We ran r2SCAN meta-GGA on the (100) surface of beta-ZnP2 (P21/c) (ending in Zn over P, from the bulk band edges) and found that its E_vac − E_CBM is 3.55 eV.